Task: estimate the PBEsol+DMFT result for Ca<sub>4</sub>CdCu<sub>3</sub>O<sub>8</sub> (#139).
Answer: γ<sub>el</sub> 13.23 mJ/(mol K²)

Task: estimate the r2SCAN result for Sc4AuGaC2 (P-6m2).
Answer: energy above the hull (EAH) 72 meV per atom, cohesive energy (E<sub>coh</sub>) 5.37 eV/atom, total DOS at the Fermi energy 0.50 per eV per atom, unrenormalized Sommerfeld coefficient γ<sub>0</sub> 9.36 mJ/(mol K²), theoretical density 5.78 g cm⁻³ and ΔE<sub>f</sub> with SOC -0.671 eV/atom

Q: What does r2SCAN give for LaAg<sub>2</sub>Zn<sub>4</sub> (#139)?
A: The energy above the hull (EAH) is 34 meV per atom, the cohesive energy (E<sub>coh</sub>) is 2.47 eV/atom, the total DOS at the Fermi energy is 0.30 per eV per atom, the unrenormalized Sommerfeld coefficient γ<sub>0</sub> is 4.97 mJ/(mol K²) and the theoretical density is 8.09 g cm⁻³.

Q: What does PBEsol+DMFT give for Ti<sub>3</sub>CuAl<sub>2</sub> (#10)?
A: The γ<sub>el</sub> is 20.058 mJ/(mol K²).

Q: What does r2SCAN+rVV10 give for amorphous Ge15Se67Te18 (remark: a learned potential made the glass)?
A: The vibrational entropy (300 K) is 5.26 k_B per atom and the E<sub>ZPE</sub> is 24.8 meV per atom.

Task: estimate the r2SCAN result for HfTiCoIn (P4mm).
Answer: energy above the hull (EAH) 77 meV per atom, cohesive energy (E<sub>coh</sub>) 4.81 eV/atom, total DOS at the Fermi energy 0.46 per eV per atom, unrenormalized Sommerfeld coefficient γ<sub>0</sub> 4.32 mJ/(mol K²), theoretical density 9.51 g cm⁻³ and ΔE<sub>f</sub> with SOC -0.268 eV/atom

Q: What does r2SCAN give for Ac<sub>5</sub>Am (#65)?
A: The energy above the hull (EAH) is 1 meV per atom, the cohesive energy (E<sub>coh</sub>) is 3.33 eV/atom, the total DOS at the Fermi energy is 1.16 per eV per atom, the unrenormalized Sommerfeld coefficient γ<sub>0</sub> is 16.38 mJ/(mol K²), the theoretical density is 8.56 g cm⁻³ and the ΔE<sub>f</sub> with SOC is -0.003 eV/atom.

Task: estimate the r2SCAN result for ScHfN (#156).
Answer: energy above the hull (EAH) 109 meV per atom, cohesive energy (E<sub>coh</sub>) 6.42 eV/atom, total DOS at the Fermi energy 0.46 per eV per atom, unrenormalized Sommerfeld coefficient γ<sub>0</sub> 3.27 mJ/(mol K²), theoretical density 8.36 g cm⁻³ and ΔE<sub>f</sub> with SOC -1.359 eV/atom

Task: estimate the r2SCAN+rVV10 result for InHf<sub>2</sub>Te<sub>4</sub> (#10).
Answer: energy above the hull (EAH) 76 meV per atom, cohesive energy (E<sub>coh</sub>) 4.48 eV/atom, total DOS at the Fermi energy 0.37 per eV per atom, unrenormalized Sommerfeld coefficient γ<sub>0</sub> 6.09 mJ/(mol K²), theoretical density 7.32 g cm⁻³ and ΔE<sub>f</sub> with SOC -0.755 eV/atom

Task: estimate the r2SCAN+rVV10 result for TlGdTe<sub>2</sub> (#166).
Answer: vibrational entropy S<sub>vib</sub> at T = 50 K 48.0 J/(mol K), vibrational entropy S<sub>vib</sub> at T = 100 K 102.0 J/(mol K), vibrational entropy S<sub>vib</sub> at T = 200 K 166.4 J/(mol K), vibrational entropy S<sub>vib</sub> at T = 298 K 205.6 J/(mol K), vibrational entropy S<sub>vib</sub> at T = 600 K 274.8 J/(mol K) and vibrational entropy S<sub>vib</sub> at T = 1000 K 325.6 J/(mol K)

Task: estimate the r2SCAN result for PaTi<sub>4</sub>S<sub>8</sub> (#166).
Answer: energy above the hull (EAH) 3 meV per atom, cohesive energy (E<sub>coh</sub>) 5.45 eV/atom, total DOS at the Fermi energy 0.39 per eV per atom, unrenormalized Sommerfeld coefficient γ<sub>0</sub> 12.0 mJ/(mol K²), theoretical density 4.33 g cm⁻³ and ΔE<sub>f</sub> with SOC -1.706 eV/atom

Task: estimate the r2SCAN result for ZrTc2 (P63/mmc).
Answer: energy above the hull (EAH) 0.0 meV per atom, cohesive energy (E<sub>coh</sub>) 6.42 eV/atom, total DOS at the Fermi energy 0.90 per eV per atom, unrenormalized Sommerfeld coefficient γ<sub>0</sub> 6.39 mJ/(mol K²) and theoretical density 9.34 g cm⁻³

Q: What does r2SCAN+U give for double perovskite Nd<sub>2</sub>CoMnO<sub>6</sub>?
A: The vibrational entropy S<sub>vib</sub> at T = 50 K is 12 J/(mol K), the vibrational entropy S<sub>vib</sub> at T = 100 K is 47 J/(mol K), the vibrational entropy S<sub>vib</sub> at T = 200 K is 129 J/(mol K), the vibrational entropy S<sub>vib</sub> at T = 298 K is 200 J/(mol K), the vibrational entropy S<sub>vib</sub> at T = 600 K is 353 J/(mol K) and the vibrational entropy S<sub>vib</sub> at T = 1000 K is 476 J/(mol K).

Q: What does PET-OMAD-S (machine-learned potential) give for MgSc<sub>2</sub>Sn (#123)?
A: The lowest optical phonon frequency at Γ (imaginary shown as negative) is 141.6 cm-1, the average linear thermal expansion coefficient at 300 K is 9.909 ppm/K, the average Grüneisen parameter at 300 K is 1.002, the constant-pressure heat capacity (Cp) at 300 K is 94.92 J/(mol K) and the standard entropy at 298.15 K is 130.88 J/(mol K).

Task: estimate the r2SCAN result for CuCdF4 (I4/mcm).
Answer: vibrational entropy S<sub>vib</sub> at T = 50 K 12.6 J/(mol K), vibrational entropy S<sub>vib</sub> at T = 100 K 45.0 J/(mol K), vibrational entropy S<sub>vib</sub> at T = 200 K 107.4 J/(mol K), vibrational entropy S<sub>vib</sub> at T = 298 K 156.0 J/(mol K), vibrational entropy S<sub>vib</sub> at T = 600 K 252.6 J/(mol K) and vibrational entropy S<sub>vib</sub> at T = 1000 K 327.0 J/(mol K)

Task: estimate the r2SCAN+rVV10 result for PuMg2Bi2 (P-3m1).
Answer: energy above the hull (EAH) 0.0 meV per atom, cohesive energy (E<sub>coh</sub>) 2.98 eV/atom, total DOS at the Fermi energy 0.37 per eV per atom, unrenormalized Sommerfeld coefficient γ<sub>0</sub> 4.30 mJ/(mol K²), theoretical density 7.91 g cm⁻³ and ΔE<sub>f</sub> with SOC -0.425 eV/atom